## AgScSeS (space group R3m)
DFT-r2SCAN results
heat capacity Cv at 50 K: 35.2 J/(mol K)
heat capacity Cv at 100 K: 64.4 J/(mol K)
heat capacity Cv at 200 K: 87.2 J/(mol K)
heat capacity Cv at 298 K: 93.6 J/(mol K)
heat capacity Cv at 600 K: 98.0 J/(mol K)
heat capacity Cv at 1000 K: 99.2 J/(mol K)

## SrAg2RhF8 (space group P2/m)
DFT-r2SCAN results
heat capacity Cv at 50 K: 72 J/(mol K)
heat capacity Cv at 100 K: 150 J/(mol K)
heat capacity Cv at 200 K: 232 J/(mol K)
heat capacity Cv at 298 K: 263 J/(mol K)
heat capacity Cv at 600 K: 289 J/(mol K)
heat capacity Cv at 1000 K: 295 J/(mol K)

## β-LiAlH4
r2SCAN+rVV10 results
heat capacity Cv at 50 K: 10.2 J/(mol K)
heat capacity Cv at 100 K: 28.8 J/(mol K)
heat capacity Cv at 200 K: 53.4 J/(mol K)
heat capacity Cv at 298 K: 72.0 J/(mol K)
heat capacity Cv at 600 K: 109.2 J/(mol K)
heat capacity Cv at 1000 K: 130.2 J/(mol K)
experiment: LiAlH4 (P21/c): heat capacity 86 J/(mol K) (298 K)

## L21 MgNi2Sn
DFT-r2SCAN results
heat capacity Cv at 50 K: 28.8 J/(mol K)
heat capacity Cv at 100 K: 62.4 J/(mol K)
heat capacity Cv at 200 K: 86.8 J/(mol K)
heat capacity Cv at 298 K: 93.6 J/(mol K)
heat capacity Cv at 600 K: 98.0 J/(mol K)
heat capacity Cv at 1000 K: 99.2 J/(mol K)